With r2SCAN+U+rVV10, we obtain for MnCuCs2Cl6 (space group P4/nmm, #129) (calculated at 300 K) a frequency at 50% cumulative lattice thermal conductivity of 38 cm-1 and a frequency at 90% cumulative lattice thermal conductivity of 101 cm-1.